Within HSE06+D3(BJ), a sodium-on-hafnium substitution in HfSe3 (P2_1/m) (x_Na = 12.5%) is found to have a calculated largest energy gap near the Fermi level of 0.423 eV and a calculated HOMO-LUMO gap of 0.000 eV. Measurements on undoped HfSe3 (ZrSe3 type, P21/m) find an optical gap of 1.02 eV (diffuse reflectance spectroscopy).
Within PBEsol, a copper-on-manganese substitution in Cs2MnCl4 (C2/m) (1-in-4 replacement) is found to have a calculated largest energy gap near the Fermi level of 1.358 eV and a calculated HOMO-LUMO gap of 0.000 eV.
A magnesium-on-titanium substitution in rhombohedral BaTiO3 (R3m) (1-in-7 replacement) was studied in PBEsol, where its calculated largest energy gap near the Fermi level equals 2.324 eV and its calculated HOMO-LUMO gap equals 0.000 eV. When undoped BaTiO3 (tetragonal, P4mm) is measured, the band gap is 3.2 eV.
A sulfur-on-oxygen substitution (site 5 of 5) in PbZrO3 (Pbam) (1-in-24 replacement) was studied in mBEEF, where its calculated largest energy gap near the Fermi level equals 2.943 eV and its calculated HOMO-LUMO gap equals 2.943 eV.
Within HISS, a nitrogen-on-sulfur substitution (site 4 of 4) in Y2MnS4 (Cmc2_1) (1-in-16 replacement) (remark: not the ground state) is found to have a calculated largest energy gap near the Fermi level of 1.398 eV, a calculated HOMO-LUMO gap of 0.428 eV, a net spin magnetisation per cell of 19 μ_B and a largest local magnetic moment (spin contribution) of 4.549 μ_B.
A chlorine-on-tellurium substitution (next to 3 Hg and 1 Mg) in MgHg2STe2 (Cm) (1-in-12 replacement) was studied in HSE06, where its calculated largest energy gap near the Fermi level equals 0.822 eV and its calculated HOMO-LUMO gap equals 0.000 eV.
BaSrS2O8 (P-3m1) was studied in HSE06, where its calculated largest energy gap near the Fermi level equals 6.802 eV and its calculated HOMO-LUMO gap equals 6.802 eV.
Y2Sc5InN8 (C2/m) was studied in HSE06, where its calculated largest energy gap near the Fermi level equals 1.388 eV and its calculated HOMO-LUMO gap equals 1.388 eV.
Within PBEsol, BaSrHfZrO6 (P2_1) is found to have a calculated largest energy gap near the Fermi level of 3.673 eV and a calculated HOMO-LUMO gap of 3.673 eV.
The neutral oxygen vacancy (site 1 of 4) in Hf2TiN2O3 (Amm2) (48-atom simulation cell) was studied in PBE0 (remark: doubtful), where its calculated largest energy gap near the Fermi level equals 2.354 eV.
Sr2SbBr (R-3m) was studied in HSE06, where its calculated largest energy gap near the Fermi level equals 1.620 eV and its calculated HOMO-LUMO gap equals 1.620 eV.
A bismuth-on-mercury substitution (site 2 of 3) in CdHg3ZnTe5 (C2) (1-in-9 replacement) was studied in PBEsol, where its calculated largest energy gap near the Fermi level equals 0.340 eV and its calculated HOMO-LUMO gap equals 0.000 eV.